First-principles data

We ran G0W0@r2SCAN on orthorhombic Ni₃O₄ (#65) (start: r²SCAN) and found that its r2SCAN+G0W0 band gap is 1.28 eV, its G0W0/r2SCAN lowest spin-allowed direct bandgap is 1.28 eV, its splitting between majority- and minority-spin conduction band minima in r²SCAN-based G0W0 is 0.00 eV and its valence band edge spin splitting (G0W0 on r2SCAN) is 0.00 eV.